{"compound": "La₄NSeS₂", "space_group": "P2/m", "method": "r²SCAN", "energy above hull [meV/atom]": 68, "cohesive energy [eV/atom]": 5.72, "states at Fermi level [per eV per atom]": 0.45, "unenhanced Sommerfeld coefficient [mJ/(mol K²)]": 8.48, "density [g/cm³]": 6.01}
{"compound": "Pd2ZrIn", "space_group": "P63/mmc", "method": "r²SCAN", "energy above hull [meV/atom]": 56, "cohesive energy [eV/atom]": 4.77, "states at Fermi level [per eV per atom]": 0.61, "unenhanced Sommerfeld coefficient [mJ/(mol K²)]": 5.72, "density [g/cm³]": 9.36}
{"compound": "Ba4Rh2In3", "space_group": "C2/m", "method": "r²SCAN", "energy above hull [meV/atom]": 23, "cohesive energy [eV/atom]": 3.38, "states at Fermi level [per eV per atom]": 0.58, "unenhanced Sommerfeld coefficient [mJ/(mol K²)]": 12.42, "density [g/cm³]": 6.08}
{"compound": "Tl₂UTe₃", "space_group": "C2/m", "method": "r2SCAN+rVV10", "energy above hull [meV/atom]": 0.0, "cohesive energy [eV/atom]": 3.74, "states at Fermi level [per eV per atom]": 0.17, "unenhanced Sommerfeld coefficient [mJ/(mol K²)]": 2.40, "density [g/cm³]": 8.00, "formation energy with spin-orbit coupling [eV/atom]": -0.669}
{"compound": "Ti₄Rh₅In", "space_group": "P4/mmm", "method": "r²SCAN", "energy above hull [meV/atom]": 29, "cohesive energy [eV/atom]": 5.60, "states at Fermi level [per eV per atom]": 0.98, "unenhanced Sommerfeld coefficient [mJ/(mol K²)]": 23.0, "density [g/cm³]": 9.01}
{"compound": "Y₅Sc₄Pd₄", "space_group": "I4/m", "method": "r²SCAN", "energy above hull [meV/atom]": 57, "cohesive energy [eV/atom]": 4.63, "states at Fermi level [per eV per atom]": 1.02, "unenhanced Sommerfeld coefficient [mJ/(mol K²)]": 31.3, "density [g/cm³]": 5.55}
{"compound": "ScTi₂Se₄", "space_group": "C2/m", "method": "r²SCAN", "energy above hull [meV/atom]": 18, "cohesive energy [eV/atom]": 4.91, "states at Fermi level [per eV per atom]": 0.31, "unenhanced Sommerfeld coefficient [mJ/(mol K²)]": 5.11, "density [g/cm³]": 5.05}
{"compound": "HfPdAs₂", "space_group": "P4/nmm", "method": "r²SCAN", "energy above hull [meV/atom]": 96, "cohesive energy [eV/atom]": 4.73, "states at Fermi level [per eV per atom]": 0.60, "unenhanced Sommerfeld coefficient [mJ/(mol K²)]": 5.68, "density [g/cm³]": 10.41, "formation energy with spin-orbit coupling [eV/atom]": -0.671}
{"compound": "Pd2ZrSn", "space_group": "Fm-3m", "method": "r²SCAN", "energy above hull [meV/atom]": 47, "cohesive energy [eV/atom]": 5.04, "states at Fermi level [per eV per atom]": 0.41, "unenhanced Sommerfeld coefficient [mJ/(mol K²)]": 3.84, "density [g/cm³]": 9.80, "formation energy with spin-orbit coupling [eV/atom]": -0.746}
{"compound": "CaPt₂GaGe", "space_group": "P4/nmm", "method": "r²SCAN", "energy above hull [meV/atom]": 32, "cohesive energy [eV/atom]": 4.90, "states at Fermi level [per eV per atom]": 0.41, "unenhanced Sommerfeld coefficient [mJ/(mol K²)]": 4.80, "density [g/cm³]": 10.18, "formation energy with spin-orbit coupling [eV/atom]": -0.851}
{"compound": "Ti4RhC2Se", "space_group": "P-6m2", "method": "r²SCAN", "energy above hull [meV/atom]": 106, "cohesive energy [eV/atom]": 6.21, "states at Fermi level [per eV per atom]": 0.30, "unenhanced Sommerfeld coefficient [mJ/(mol K²)]": 5.60, "density [g/cm³]": 6.33}
{"compound": "LaPtZnGe₂", "space_group": "I4̄m2", "method": "r²SCAN", "energy above hull [meV/atom]": 38, "cohesive energy [eV/atom]": 4.58, "states at Fermi level [per eV per atom]": 0.24, "unenhanced Sommerfeld coefficient [mJ/(mol K²)]": 2.80, "density [g/cm³]": 9.37, "formation energy with spin-orbit coupling [eV/atom]": -0.798}
{"compound": "Y₂PdSi₂", "space_group": "P4/mbm", "method": "r²SCAN", "energy above hull [meV/atom]": 79, "cohesive energy [eV/atom]": 5.25, "states at Fermi level [per eV per atom]": 0.59, "unenhanced Sommerfeld coefficient [mJ/(mol K²)]": 6.95, "density [g/cm³]": 5.76}
{"compound": "Gd3AlO", "space_group": "Pm-3m", "method": "r²SCAN", "energy above hull [meV/atom]": 20, "cohesive energy [eV/atom]": 5.13, "states at Fermi level [per eV per atom]": 0.36, "unenhanced Sommerfeld coefficient [mJ/(mol K²)]": 4.30, "density [g/cm³]": 7.82}
{"compound": "Ti3Nb2B6", "space_group": "Cmmm", "method": "r²SCAN", "energy above hull [meV/atom]": 10, "cohesive energy [eV/atom]": 6.76, "states at Fermi level [per eV per atom]": 0.32, "unenhanced Sommerfeld coefficient [mJ/(mol K²)]": 8.2, "density [g/cm³]": 5.76}
{"compound": "NaSrZnF6", "space_group": "P312", "method": "r²SCAN", "energy above hull [meV/atom]": 64, "cohesive energy [eV/atom]": 3.97, "states at Fermi level [per eV per atom]": 0.88, "unenhanced Sommerfeld coefficient [mJ/(mol K²)]": 18.63, "density [g/cm³]": 3.64}
{"compound": "LiLaPd₂Ge₂", "space_group": "P3̄m1", "method": "r²SCAN", "energy above hull [meV/atom]": 0.0, "cohesive energy [eV/atom]": 4.40, "states at Fermi level [per eV per atom]": 0.41, "unenhanced Sommerfeld coefficient [mJ/(mol K²)]": 5.76, "density [g/cm³]": 7.47}
{"compound": "ordered Mn₂NiGe₀.₅Si₀.₅", "space_group": "P4̄m2", "method": "r²SCAN", "energy above hull [meV/atom]": 104, "cohesive energy [eV/atom]": 4.10, "states at Fermi level [per eV per atom]": 0.44, "unenhanced Sommerfeld coefficient [mJ/(mol K²)]": 4.16, "density [g/cm³]": 7.28}
{"compound": "Mg₂Pd₃Hg", "space_group": "Cmmm", "method": "r²SCAN", "energy above hull [meV/atom]": 6, "cohesive energy [eV/atom]": 3.28, "states at Fermi level [per eV per atom]": 0.24, "unenhanced Sommerfeld coefficient [mJ/(mol K²)]": 3.36, "density [g/cm³]": 9.68, "formation energy with spin-orbit coupling [eV/atom]": -0.597}
{"compound": "Pd₂AgSi₄", "space_group": "R3̄m", "method": "r²SCAN", "energy above hull [meV/atom]": 223, "cohesive energy [eV/atom]": 4.32, "states at Fermi level [per eV per atom]": 0.33, "unenhanced Sommerfeld coefficient [mJ/(mol K²)]": 5.39, "density [g/cm³]": 6.18}
{"compound": "La₄Pt₂Ga₅", "space_group": "P2/m", "method": "r²SCAN", "energy above hull [meV/atom]": 200, "cohesive energy [eV/atom]": 4.54, "states at Fermi level [per eV per atom]": 0.67, "unenhanced Sommerfeld coefficient [mJ/(mol K²)]": 17.3, "density [g/cm³]": 8.06, "formation energy with spin-orbit coupling [eV/atom]": -0.774}
{"compound": "Ti₂CoPd", "space_group": "P4/mmm", "method": "r²SCAN", "energy above hull [meV/atom]": 45, "cohesive energy [eV/atom]": 4.98, "states at Fermi level [per eV per atom]": 0.98, "unenhanced Sommerfeld coefficient [mJ/(mol K²)]": 9.20, "density [g/cm³]": 7.44}
{"compound": "Sr4Ag3In", "space_group": "Pmm2", "method": "r²SCAN", "energy above hull [meV/atom]": 27, "cohesive energy [eV/atom]": 2.60, "states at Fermi level [per eV per atom]": 0.69, "unenhanced Sommerfeld coefficient [mJ/(mol K²)]": 13.04, "density [g/cm³]": 5.00}
{"compound": "Ti₄NbNi", "space_group": "P4/mmm", "method": "r²SCAN", "energy above hull [meV/atom]": 63, "cohesive energy [eV/atom]": 5.05, "states at Fermi level [per eV per atom]": 1.09, "unenhanced Sommerfeld coefficient [mJ/(mol K²)]": 15.36, "density [g/cm³]": 5.91}